First-principles data

Crystal & Symmetry & Theory & Molecular NH$_3$ adsorption energy (DFT, r2SCAN) [eV] \\
\hline
η2-AlCu(010) surface & C2/m & r²SCAN & -0.81 \\
Sc$_3$LiTe$_4$(100) surface & I4/mmm & r²SCAN & -1.03 \\